According to r²SCAN, Fe1 Si1 Zr1 [No. 62] has an energy of formation of -0.70 eV per atom.

According to r²SCAN, Au1 Cd1 Zr1 [No. 62] has an energy of formation of -0.34 eV per atom.

At the r2SCAN+rVV10 level, I6 Na2 Sc1 Tl1 [No. 146] shows an energy of formation of -1.26 eV per atom.

According to r²SCAN, delta-U2Ti has an energy of formation of -0.10 eV per atom.

At the r²SCAN level, Pd4CuAl [Cmmm] shows an energy of formation of -0.50 eV per atom.

According to r²SCAN, Ba3 Ca1 Sn2 [No. 72] has an energy of formation of -0.74 eV per atom.

According to r2SCAN+U, Mn7 O48 P12 V1 [No. 1] has an energy of formation of -2.12 eV per atom.

At the SCAN+rVV10 level, LaPdZnGe2 [I-4m2] (remark: doubtful: it includes the strain energy of another functional's geometry) shows an energy of formation of -0.83 eV per atom.

According to r2SCAN+rVV10, CdZnTe2 [I-42d] has an energy of formation of -0.52 eV per atom.

According to r²SCAN, Ca1 Pd2 Sn2 [No. 129] has an energy of formation of -0.70 eV per atom.

At the r²SCAN level, S6 Se2 Ta1 W3 [No. 156] (remark: doubtful: it includes the strain energy of another functional's geometry) shows an energy of formation of -0.90 eV per atom.

According to r²SCAN, K2BaMgI6 [Cmc21] has an energy of formation of -1.67 eV per atom.